First-principles data

With r²SCAN shifted to the HSE06 gap, we obtain for CsCeF5 in P2_1/c, No. 14 a photon energy hν at the 1 per micron onset of direct absorption of 4.61 eV, a theoretical offset of the absorption onset above the band gap of 0.09 eV, a photon energy hν at the 10 per micron onset of direct absorption of 4.71 eV, an α_direct at λ = 589 nm of 0.00 per μm and an ideal solar cell efficiency η (thickness L = 0.5 μm, direct absorption) of 0.0 %.
With r²SCAN, we obtain for Al3Sn(BO3)4 in R32 a 1D u_rms(Al) at 0 K of 0.042 Å, a 1D u_rms(Sn) at 0 K of 0.036 Å, a 1D u_rms(B) at 0 K of 0.050 Å and a 1D u_rms(O) at 0 K of 0.052 Å.